First-principles data

* ruthenium platinum silicide (RuPt15Si8) (F-43m): r2SCAN total spin moment per formula unit 0.00 μB
* intermetallic TaVMoIr (F-43m): r2SCAN total magnetic moment 0.7 μB per formula unit
* intermetallic Ta2RuCo2Ni3 (Amm2): PBEsol (remark: another spin order may be lower) magnetic moment 0.90 μB per formula unit
* PbLu15W7TcO48 (P1): r²SCANh (remark: the magnetic order is undecided) magnetic moment 2.00 μB per formula unit
* yttrium rhodium phosphide (YRhP) (Pnma): BEEF-vdW total spin moment per formula unit 0.00 μB
* cobalt nickel magnesium carbide (CoNi5Mg2C2) (I4/mmm): PBEsol (remark: another spin order may be lower) total magnetic moment 1.08 μB/formula unit
* MgF2 (Pa-3): r2SCAN total magnetic moment 0.00 μB per formula unit
* layered perovskite dipotassium manganese tetrafluoride: HSE06 (remark: other calculations of this phase find no net moment) magnetic moment 5.00 μB per formula unit
* sodium hexafluorohafnate(IV) (Na2HfF6) (P-62m): r2SCAN total magnetization per formula unit 0.00 μ_B
* lithium lanthanum rhenium nitride (Li2LaReN4) (I-42m): PBE total spin moment per formula unit 0.00 μB
* lithium magnesium nickel oxide (Li2MgNi3O6) (C2/m): r2SCAN net magnetic moment 0.00 μB per formula unit
* cesium nickel vanadium chloride (Cs2NiVCl6) (Fm-3m): r²SCAN+rVV10 total magnetic moment 4.99 μB/formula unit
* Tl2Ca2RuO6 (C2/m): r2SCAN magnetic moment 2.00 μB per formula unit
* intermetallic Ni6PtPd (Fm-3m): PBEsol net magnetic moment 4.68 μB per formula unit
* bismuth(III) phosphate (BiPO4) (Cm): r2SCAN magnetic moment 0.00 μB per formula unit
* cesium barium chloride (CsBa2Cl5) (I4/mcm): r²SCAN+rVV10 net magnetic moment 0.00 μB/formula unit
* intermetallic Co3Pd2Pt3 (P3m1): HSE06 (remark: another spin order may be lower) total magnetic moment per formula unit 8.11 μB
* lithium indium sulfide (LiIn2S4) (Fd-3m): r²SCAN+rVV10 magnetic moment per formula unit 1.00 μB
* intermetallic Ca2MgCu2 (Immm): BEEF-vdW net magnetic moment 0.00 μB per formula unit
* intermetallic Ca2Rh3Co (R-3m): MGGAC (remark: another spin order may be lower) total spin moment 2.08 μB/formula unit
* rubidium mercury fluoride (RbHgF4) (I4_1/amd): r2SCAN total spin moment 0.00 μB/formula unit
* KAgBi2O4 (C2): r2SCAN magnetic moment 0.00 μB per formula unit
* copper zinc oxide (Cu2ZnO4) (I4_1/amd): r2SCAN magnetic moment 0.00 μB per formula unit
* Eu4MgSe2Te3 (R3m): HSE06 (remark: another spin order may be lower) net magnetic moment 28.0 μB per formula unit